Ca1 Cd2 Sb2 in #164 by r2SCAN+rVV10 → unit cell volume (5 atoms) 142.1 Å³, volume per atom 28.41 Å³
K2TlVSe4 in I-42m by r2SCAN → unit cell volume 490.0 Å³, number of formula units Z 2
Nb1 Ti1 in #59 by PET-MAD-S 1.6 (machine-learned potential) → conventional cell volume 71.19 Å³, number of formula units Z 2, volume per atom 17.80 Å³
S2 Ti1 in #137 by PET-MAD-S 1.6 (machine-learned potential) → unit-cell volume (6 atoms) 112.8 Å³, volume per atom 18.80 Å³
WZ InAs by GFN1-xTB (tight binding) → unit cell volume (4 atoms) 112.4 Å³
SrTaS3 in Pnma by r2SCAN → unit-cell volume (Z = 4) 424.8 Å³
Cd1 Cu2 Mg1 O4 in #6 by MACE-MPA-0 (machine-learned potential) → unit cell volume 103.9 Å³, number of formula units Z 1
As5 Ga1 In4 in #82 by PBEsol0+SOC → volume of the conventional unit cell 527.2 Å³, number of atoms in the cell 20
Ag2 Cd1 Ge1 S3 Se1 in #8 by PBEsol → unit cell volume (Z = 2) 368.7 Å³
Ga1 N6 Sc5 in #12 by PET-MAD-S 1.6+D3(BJ) (machine-learned potential) → volume of the unit cell (24 atoms) 260.8 Å³
C2 Hf1 W1 in #166 by r2SCAN → unit-cell volume (hexagonal axes) 135.0 Å³, number of formula units Z 3, volume per atom 11.25 Å³
vacancy-ordered double perovskite Rb2TiCl6 in Fm-3m by PBEsol → unit-cell volume 967.2 Å³, number of atoms in the cell 36
In4PNSb2 in R3m by r2SCAN → unit cell volume (hexagonal axes) 657.8 Å³, number of atoms in the cell 24
zircon-type ScPO4 in I41/amd by optB86b-vdW → cell volume V (Z = 4) 253.2 Å³
O6 Sn1 Sr1 Zr2 in #123 by vdW-DF-C09 → unit cell volume (Z = 1) 141.7 Å³
Ag1 Ga1 Se1 Te1 in #9 by r2SCAN → cell volume V 443.0 Å³, number of atoms in the cell 16